First-principles data

## tetragonal ZnCuIr₂ (space group P4mm)
DFT (LDA) results
volume of the unit cell: 52.13 Å³
number of formula units Z: 1

## rhombohedral ScLuCs₂Se₄ (space group R3̄m)
DFT-PBEsol results
volume of the unit cell (hexagonal axes, Z = 3): 697.1 Å³